Formula & Symmetry & Method & Remark & Result \\
\hline
BaCdGe & Pnma, orthorhombic & PBE & - & unit cell volume (12 atoms) 346.4 Å³ \\
Cs2AuBr & Fm-3m & r2SCAN & - & unit cell volume (16 atoms) 643.6 Å³ \\
VMoSi3Ge & Cm, monoclinic & r²SCAN+SOC & - & volume of the conventional unit cell 161.1 Å³; number of atoms in the cell 12 \\
Ga3AlAs2Sb2 & P3m1, trigonal & PBE & - & conventional cell volume (8 atoms) 214.3 Å³; volume per atom 26.79 Å³ \\
AgAlGeSe4 & I-4 & LDA & - & unit cell volume (14 atoms) 334.9 Å³ \\
CsRbAgTaTe4 & P-1, triclinic & r²SCAN+rVV10 & - & unit cell volume (16 atoms) 614.2 Å³ \\
YPt2Sn & P6_3/mmc, hexagonal & r2SCAN & - & unit cell volume 161.6 Å³; number of formula units Z 2 \\
ZnGe2Cl6 & C2/c, monoclinic & r²SCAN+rVV10 & - & unit cell volume 940.0 Å³; number of atoms in the cell 36; volume per atom 26.11 Å³ \\
Ti2Mo2C3 & C2/m, monoclinic & r2SCAN & - & unit-cell volume 158.5 Å³; number of atoms in the cell 14 \\
HgSnBi2 & R-3m & PET-OMat-S (machine-learned potential) & doubtful: it relaxed to a cell whose proportions differ from the given one's by over 8% & volume of the unit cell (hexagonal axes) 376.0 Å³; number of formula units Z 3; volume per atom 31.33 Å³ \\
Pb7O4(BO3)Br3 & C2/c & PBE0 & - & conventional cell volume 3210 Å³; number of atoms in the cell 144 \\
ZB InP & - & LDA & - & unit cell volume 197.1 Å³; number of formula units Z 4; volume per atom 24.64 Å³ \\
Mg3Pt2 & P6/mmm, hexagonal & r²SCAN+rVV10 & - & unit cell volume (5 atoms) 140.8 Å³; volume per atom 28.15 Å³ \\
Ba2CaB2Se4S2 & P-1 & r2SCAN & - & unit cell volume (Z = 1) 291.0 Å³; volume per atom 26.46 Å³ \\
LiSnNO & Pca2_1, orthorhombic & PBEsol & - & cell volume 207.1 Å³; number of atoms in the cell 16 \\
TiTe2 & Fd-3m, cubic & PBEsol & - & conventional cell volume 1258 Å³; number of atoms in the cell 48 \\
NiZnInSb & P3m1, trigonal & PET-OMat-S (machine-learned potential) & - & unit cell volume 79.05 Å³; number of formula units Z 1 \\
Ag2Cu2AlInGa2Se4Te4 & C2, monoclinic & CHGNet 0.3.0 (machine-learned potential) & - & cell volume V (32 atoms) 878.8 Å³ \\
Ti3WRu2 & P4/mmm, tetragonal & HSE06 & - & unit cell volume 88.68 Å³; number of formula units Z 1 \\
CoAl4 & I4/mmm, tetragonal & PBEsol & - & cell volume V (Z = 2) 143.1 Å³; volume per atom 14.31 Å³ \\
Cs2TiN2 & Ibam, orthorhombic & r2SCAN & - & volume of the conventional unit cell 506.8 Å³; number of formula units Z 4 \\
CuAuInSn2 & P3m1 & AM05 & - & volume of the conventional unit cell (Z = 1) 110.5 Å³ \\
KTl2AsI6 & R3, rhombohedral & r²SCAN+rVV10 & - & unit cell volume (hexagonal axes, 30 atoms) 1255 Å³ \\
YRu2Si2 & I4/mmm, tetragonal & r2SCAN & - & conventional cell volume 165.5 Å³; number of atoms in the cell 10 \\
Ti5Sb3 & Pnma, orthorhombic & r²SCAN+rVV10 & - & volume of the conventional unit cell (32 atoms) 603.5 Å³ \\
Zn2BrCl3 & Fmm2 & HSE06+D3(BJ) & - & unit cell volume 1195 Å³; number of atoms in the cell 48 \\
cubic TiAl3 & - & r2SCAN & - & cell volume 61.92 Å³; number of atoms in the cell 4 \\
Ni4Au3 & I4/mmm, tetragonal & r2SCAN & - & unit cell volume (Z = 2) 190.3 Å³ \\
Ta5W4Ni & P4/mmm & HISS & - & volume of the conventional unit cell (10 atoms) 162.5 Å³ \\
Ni2Ru3 & Immm, orthorhombic & r2SCAN & - & cell volume V 124.3 Å³; number of atoms in the cell 10 \\
Ba2CdSeO6 & Fm-3m, cubic & PET-OMat-S (machine-learned potential) & - & conventional cell volume (40 atoms) 571.3 Å³ \\
ZrSnSe4 & P2_1/m, monoclinic & PET-OMAD-S+D3(BJ) (machine-learned potential) & - & conventional cell volume (12 atoms) 280.8 Å³ \\